Simulation summary

With r²SCAN, we obtain for hexagonal Au2Sr2GeSi in P-6m2, #187 a ρ_calc of 7.42 g/cm^3, a formation energy ΔEcp relative to the most competing phases of 17 meV/atom, an E_coh of 3.89 eV atom⁻¹ and a total DOS at the Fermi energy of 0.51 per eV per atom. Calculations on rhombohedral AuNa in R-3m, #166 with r²SCAN yield a ρ_calc of 8.57 g/cm^3, an E_coh of 2.60 eV atom⁻¹ and a total DOS at the Fermi energy of 0.272 per eV per atom.